amorphous Fe45Co28B15Ta12 was studied in r2SCAN (remark: a learned potential made the glass; this method failed its lab check), where its vibrational contribution to the thermal conductivity at 300 K equals 0.66 W/(m·K).